- orthorhombic NaIO₃ (Pnma): DFT (r2SCAN) cell volume V 295.6 Å³, number of formula units Z 4
- tetragonal ScSiSb (P4/nmm): DFT (r2SCAN) unit cell volume 123.4 Å³, number of formula units Z 2
- rhombohedral BiSb₃S₆ (R3m): PET-OMAD-S+D3(BJ) (machine-learned potential) unit cell volume (hexagonal axes, Z = 3) 682.2 Å³
- hcp Ca (P63/mmc): DFT (r2SCAN) volume of the conventional unit cell (2 atoms) 86.96 Å³
- hexagonal Hf₄C₂SiGe (P6̄m2): MACE-MPA-0 (machine-learned potential) cell volume V (8 atoms) 126.3 Å³
- rhombohedral NiAgZnBi₂ (R3m): r2SCAN+rVV10 unit cell volume (hexagonal axes) 320.1 Å³, number of formula units Z 3, volume per atom 21.34 Å³
- orthorhombic Rb₃NaLiI₅ (Imm2): r2SCAN+D3(BJ)-ATM unit cell volume 786.2 Å³, number of formula units Z 2
- Cs2AcYTe4 (Imm2): DFT (r2SCAN) cell volume V (Z = 4) 1383 Å³, volume per atom 43.21 Å³